DFT results

Q: What does PET-OMAD-S (machine-learned potential) give for chalcopyrite silver gallium sulfide?
A: The conventional cell volume (16 atoms) is 335.4 Å³.

Task: estimate the PET-OMAD-S (machine-learned potential) result for monoclinic GaAl2InAs2Sb2 [Pm].
Answer: conventional cell volume (8 atoms) 216.6 Å³ and volume per atom 27.08 Å³